Calculated properties

When Ga$_4$AsN$_3$ (P$\bar{4}$3m, cubic) is calculated with MS-B86bl, the cell volume (Z = 1) is 112.7 Å³.

When Pb$_4$SnTe$_5$ (lead tin telluride) (C2/m, monoclinic) is calculated with PET-MAD-S 1.6 (machine-learned potential), the cell volume is 692.5 Å³, the number of atoms in the cell is 20 and the volume per atom is 34.63 Å³.

We ran r2SCAN on the Pt-Sn compound Pt$_3$Sn$_4$ (R$\bar{3}$m, rhombohedral) and found that its cell volume (hexagonal axes, 21 atoms) is 446.5 Å³.

When Sc$_7$O$_8$ (scandium oxide) (Fm$\bar{3}$m, cubic) is calculated with PBEsol, the cell volume (60 atoms) is 672.0 Å³.

We ran PET-OMat-S (machine-learned potential) on the Zn-Mn compound ZnMn (Pm$\bar{3}$m, cubic) and found that its cell volume is 27.22 Å³ and its number of atoms in the cell is 2.

When Ga$_3$AlAs$_3$Sb (R3m, rhombohedral) is calculated with PBEsol, the cell volume (hexagonal axes, 24 atoms) is 579.9 Å³.

When Ge3Sn2Pb3 (Fmm2) is calculated with r2SCAN, the cell volume is 1044 Å³, the number of formula units Z is 4 and the volume per atom is 32.61 Å³.

We ran r2SCAN on SrPbAl2O6 (Fm-3m) and found that its cell volume (Z = 4) is 430.6 Å³ and its volume per atom is 10.76 Å³.

We ran PBEsol on Al$_4$BAs$_5$ (I$\bar{4}$m2, tetragonal) and found that its cell volume (Z = 2) is 419.0 Å³ and its volume per atom is 20.95 Å³.

When L21 Au$_2$MnIn is calculated with PBEsol, the cell volume (Z = 4) is 276.3 Å³.

We ran PBE on PbTi2SnS6 (P4/mmm) and found that its cell volume is 215.5 Å³, its number of formula units Z is 1 and its volume per atom is 21.55 Å³.

When the Ti-Au-Rh compound Ti$_3$AuRh$_2$ (P4/mmm, tetragonal) is calculated with HSE06 (remark: doubtful), the cell volume is 93.33 Å³ and the number of formula units Z is 1.